Simulation summary

With DFT (PBEsol), we obtain for Co2Ni3PtSn6 (Pm) a unit cell volume of 197.8 Å³ and a number of atoms in the cell of 12.
With DFT-LDA, we obtain for HfCl4 (I-42m, no. 121) a unit cell volume (Z = 2) of 273.1 Å³.
With HSE06 hybrid DFT, we obtain for VCuAu2Te4 (P-42m, no. 111) (remark: doubtful: two programs disagree under PBEsol) a unit cell volume of 237.0 Å³ and a number of atoms in the cell of 8.
With vdW-DF3-opt1, we obtain for Al3AuRu2 (Cmmm, no. 65) a unit cell volume of 168.0 Å³, a number of formula units Z of 2 and a volume per atom of 14.00 Å³.
Calculations on Th2SiP6O21 (P2_1/m, no. 11) with r2SCAN meta-GGA yield a unit cell volume (Z = 2) of 865.2 Å³.
With r2SCAN meta-GGA, we obtain for Sn6Zr5Sc5 (Amm2, no. 38) a unit cell volume of 728.0 Å³, a number of atoms in the cell of 32 and a volume per atom of 22.75 Å³.
With HISS+SOC, we obtain for KCoSe2 (R3m) a unit cell volume (hexagonal axes, Z = 3) of 252.6 Å³ and a volume per atom of 21.05 Å³.
Calculations on Cu2PS4 (I-42m, no. 121) with DFT (PBEsol) yield a unit cell volume (14 atoms) of 260.3 Å³.
With PBE+D3(BJ), we obtain for GaIn2AlAs4 (P-42m, no. 111) a unit cell volume (8 atoms) of 207.9 Å³.
Calculations on SnCo2Mg (I4/mmm, no. 139) with r2SCAN meta-GGA yield a unit cell volume (8 atoms) of 114.6 Å³.
Calculations on TaAg2SbO6 (Pmn2_1, no. 31) with r²SCAN+rVV10 yield a unit cell volume (40 atoms) of 546.0 Å³.
With LAK, we obtain for InAl5As3Bi3 (P3m1, no. 156) a unit cell volume (Z = 1) of 357.2 Å³.